* Fe2AlB2 MAB phase: PBEsol+DMFT coefficient of the T-linear term in the electronic heat capacity 26.745 mJ/(mol K²)
* trigonal HfTiSe2Te2 (P3m1), (0001) in-plane biaxial strain of -2%: PBEsol+DMFT coefficient of the T-linear term in the electronic heat capacity 4.938 mJ/(mol K²)
* tetragonal W3Mo2Ru intermetallic (P4/mmm): PBEsol+DMFT coefficient of the T-linear term in the electronic heat capacity 19.152 mJ/(mol K²)
* LaRu2GeSi (I4mm): PBEsol+DMFT coefficient of the T-linear term in the electronic heat capacity 5.365 mJ/(mol K²)
* Pd2NiSi4 (C2/m): PBEsol+DMFT coefficient of the T-linear term in the electronic heat capacity 5.579 mJ/(mol K²)
* hexagonal CrMo2CN2 (P-6m2), (11-20)-oriented surface, 5.6 Å thin film: PBEsol+DMFT coefficient of the T-linear term in the electronic heat capacity 10.452 mJ/(mol K²)
* monoclinic Fe4PtMn3 intermetallic (C2/m): PBEsol+DMFT coefficient of the T-linear term in the electronic heat capacity 69.064 mJ/(mol K²)
* tetragonal cobalt zirconium germanide (Co2ZrGe2) (I4/mmm): PBEsol+DMFT coefficient of the T-linear term in the electronic heat capacity 9.945 mJ/(mol K²)
* rhombohedral SrCa2Pd9 intermetallic (R-3m): PBEsol+DMFT coefficient of the T-linear term in the electronic heat capacity 32.65 mJ/(mol K²)
* monoclinic Co3NiAl2 intermetallic (Cm): PBEsol+DMFT coefficient of the T-linear term in the electronic heat capacity 41.766 mJ/(mol K²)
* CoPt3 (I4/mmm): PBEsol+DMFT coefficient of the T-linear term in the electronic heat capacity 55.44 mJ/(mol K²)
* Ru3AlCo3 (R3m): PBEsol+DMFT (remark: not the ground state) coefficient of the T-linear term in the electronic heat capacity 53.256 mJ/(mol K²)